SevenNet-l3i5 (machine-learned potential) gives MoRu2Ni [P4/mmm] (-0.8% [100] uniaxial strain) a strain energy E_s of 0.519 meV atom⁻¹ and a tension-positive uniaxial stress of -1.503 GPa.

PBEsol+D3 gives wurtzite ZnS (+2% biaxial strain in (10-10), no Poisson relaxation) a strain energy E_s of 8.933 meV atom⁻¹ and a mean in-plane stress σ_∥ (positive = tensile) of 3.636 GPa.

rSCAN gives cubic antiperovskite Ca3SnO (+1.5% (111) biaxial strain) a strain energy E_s of 4.592 meV atom⁻¹ and a mean in-plane stress σ_∥ (positive = tensile) of 2.025 GPa.

PET-MAD-S 1.6 (machine-learned potential) gives Mg2TiSiN4 [Pmn21] (+1% (001) biaxial strain) a strain energy E_s of 1.915 meV atom⁻¹ and a mean in-plane stress σ_∥ (positive = tensile) of 2.635 GPa.

vdW-DF-C09 predicts that Li2O [P42/mnm] (-1.5% [100] uniaxial strain) has a strain energy E_s of 0.091 meV atom⁻¹ and a tension-positive uniaxial stress of -0.183 GPa.

DFT-PBEsol predicts that Ca2HgF6 [Immm] (+2.4% biaxial strain in (001), no Poisson relaxation) has a strain energy E_s of 9.250 meV atom⁻¹ and a mean in-plane stress σ_∥ (positive = tensile) of 4.266 GPa.

r2SCAN+D3(BJ) gives CsRbNa2Ti2O6 [Amm2] (+1.2% [100] uniaxial strain) a strain energy E_s of 1.427 meV atom⁻¹ and a tension-positive uniaxial stress of 2.522 GPa.